yttrium lead germanide Y₄PbGe₇ (Cm, monoclinic) by r2SCAN → cell volume V (Z = 2) 540.7 Å³
zinc gallium vanadium oxide Zn₂GaV₃O₁₁ (P-1, triclinic) by r2SCAN → cell volume V (34 atoms) 407.7 Å³
barium calcium tantalum selenide Ba₂CaTaSe₆ (C2/m, monoclinic) by r2SCAN → cell volume V 583.5 Å³, number of atoms in the cell 20
Be₂FeP₂O₈ (P-3, trigonal) by r2SCAN+U → cell volume V 132.0 Å³, number of formula units Z 1, volume per atom 10.15 Å³
GdAg2FeO4 (P-3m1) by r2SCAN+U → cell volume V 119.3 Å³, number of formula units Z 1
intermetallic ScTa₂In₄ (I4/mmm, tetragonal) by HSE06 → cell volume V (14 atoms) 295.1 Å³
NiPt₃Ge₂Si₂ (Pm, monoclinic) by PET-OMat-S (machine-learned potential) → cell volume V (Z = 1) 122.3 Å³, volume per atom 15.29 Å³
Zr2RuO6 (P21/c) by r2SCAN → cell volume V 413.6 Å³, number of formula units Z 4, volume per atom 11.49 Å³
GaB₂N₂Sb (P3m1, trigonal) by rVV10 → cell volume V (Z = 2) 158.9 Å³, volume per atom 13.24 Å³
samarium ruthenium boride SmRu₂B₂ (Fddd, orthorhombic) by r2SCAN → cell volume V 582.4 Å³, number of atoms in the cell 40, volume per atom 14.56 Å³
Zr3NiSb7 (Pnma) by r2SCAN → cell volume V (44 atoms) 1006 Å³, volume per atom 22.86 Å³
intermetallic Al₄Nb₇Mo (I4/mmm, tetragonal) by BEEF-vdW → cell volume V (Z = 2) 411.5 Å³, volume per atom 17.14 Å³